First-principles data

We ran DFT (r2SCAN) on PdTeSe (space group Pmn2$_1$) and found that its g(E$_F$) is 0.44 per eV per atom. We ran r²SCAN with HSE06 band edges on the CuTl/a-HfO$_2$ interface (remark: a learned potential made the glass; doubtful) and found that its Schottky barrier height for holes is 3.92 eV. When CaMgGa$_2$Al (space group I$\bar{4}$m2) is calculated with DFT (PBEsol), the c$_{33}$ is 132.8 GPa, the c$_{44}$ is 46.69 GPa, the ν$_H$ is 0.198, the isotropic aggregate V$_P$ is 5.547 km/s, the transverse sound velocity v$_t$ of the polycrystalline aggregate is 3.403 km/s and the Debye temperature Θ$_D$ from the average sound velocity is 408.2 K. When La$_8$AsSe$_3$S$_4$ (space group R$\bar{3}$m) is calculated with r²SCAN+rVV10, the unscreened Drude plasma energy is 3.43 eV, the minimum unscreened ħω_p over polarizations is 2.98 eV, the energy of the lowest plasmon mode is 2.04 eV, the width of the transparent region above the plasmon frequency is 0.00 eV, the localised surface plasmon Q factor (−ε$_1$/ε$_2$) for 633 nm light is 0.47 and the percentage of solar radiation absorbed by an opaque slab is 46 %. We ran Boltzmann equation in r²SCAN on Ga$_3$SiCN$_3$ (space group Pm) and found that its relative coherence contribution to the lattice thermal conductivity at room temperature (BTE, r2SCAN) is 0.06 %, its lattice thermal conductivity anisotropy ratio κ$_{max}$/κ$_{min}$ at room temperature (BTE, r2SCAN) is 1.26, its 300 K lattice thermal conductivity (LTC) in the lowest-κ direction from r2SCAN Boltzmann transport calculations is 120.88 W m⁻¹ K⁻¹, its mean relative spectral width of the phonon modes at room temperature from Boltzmann transport theory at the r²SCAN level is 0.29 % and its r2SCAN direction-averaged lattice thermal conductivity κ$_L$ at room temperature is 133.26 W m⁻¹ K⁻¹. We ran DFT (r2SCAN) on Ti$_3$In$_5$ (space group P2$_1$/m) and found that its N_3d(E$_F$) of Ti in states/(eV·Ti atom) is 1.04, its N_5s(E$_F$) of In in states/(eV·In atom) is 0.035 and its N_5p(E$_F$) of In in states/(eV·In atom) is 0.16. We ran r²SCAN + SOC on negative charge carriers (e⁻) in weberite-type La$_3$TaO$_7$ and found that its thermoelectric power (TEP) at room temperature with doping of 1e+18 per cubic centimetre is -679 μV/K, its thermoelectric power (TEP) at room temperature with doping of 1e+19 per cubic centimetre is -481 μV/K, its thermoelectric power (TEP) at room temperature with doping of 1e+20 per cubic centimetre is -282 μV/K and its thermoelectric power (TEP) at room temperature with doping of 1e+21 per cubic centimetre is -87 μV/K. We ran r²SCAN+rVV10 on Ca$_2$Bi$_3$ (space group Immm) and found that its lightness (L*) is 79, its redness (a*) is -1, its color parameter b* is 0.00 and its colour coordinate C* (CIELAB) is 1.